[TASK] Pb3Be3S2Se4 [Cm], +1.5% uniaxial strain along [010] (remark: doubtful): electron effective mass m* = 1.06 m_e
[r2SCAN] MgP8N14 [Cmcm]: 44 component of the elastic stiffness tensor in Voigt notation = 64.2 GPa, 55 component of the elastic stiffness tensor in Voigt notation = 65.0 GPa, 66 component of the elastic stiffness tensor in Voigt notation = 112 GPa
[SevenNet-0 (machine-learned potential)] MnPtCoNi5 [P4/mmm]: mean atomic volume = 11.8 Å3/atom
[r2SCAN+rVV10] B74O9Si17 glass (mass density 2.063 g cm⁻³) (remark: a learned potential made the glass; this method failed its lab check; its conductivities tend to be low): Allen–Feldman thermal conductivity κAF at T = 100 K = 0.377 W m⁻¹ K⁻¹, Allen–Feldman thermal conductivity κAF at T = 150 K = 0.570 W m⁻¹ K⁻¹, Allen–Feldman thermal conductivity κAF at T = 200 K = 0.713 W m⁻¹ K⁻¹, Allen–Feldman thermal conductivity κAF at T = 250 K = 0.814 W m⁻¹ K⁻¹, Allen–Feldman thermal conductivity κAF at T = 400 K = 0.980 W m⁻¹ K⁻¹, Allen–Feldman thermal conductivity κAF at T = 500 K = 1.03 W m⁻¹ K⁻¹